Calculations on interstitial H in NaPbB5O9 in P21/c with DFT-HSE06 yield an ε(1+/1−) − E$_{v}$ of 3.84 eV and an E$_{c}$ − ε(1+/1−) of 2.10 eV. Calculations on holes in Ag2Al2SeS3 in C2 with HSE06 + SOC yield a Seebeck coefficient (1e+18 cm⁻³ doping, 300 K) of 693 μV K⁻¹, a Seebeck coefficient (1e+19 cm⁻³ doping, 300 K) of 495 μV K⁻¹, a Seebeck coefficient (1e+20 cm⁻³ doping, 300 K) of 305 μV K⁻¹ and a Seebeck coefficient (1e+21 cm⁻³ doping, 300 K) of 139 μV K⁻¹.